{"formula": "RuO2(110)/monolayer PtSe2 contact", "xc": "r2SCAN+rVV10", "unrelaxed work of separation [J/m²]": 0.453, "spacing [Å]": 2.20, "work function of the contact [eV]": 5.46, "change of vacuum level on adding the sheet [eV]": -0.178}